DFT results

| Crystal | Symmetry | Theory | Calculated least direct gap [eV] |
|---|---|---|---|
| Li2VO2F | C2/m, monoclinic | hybrid DFT (HSE06) | 3.03 |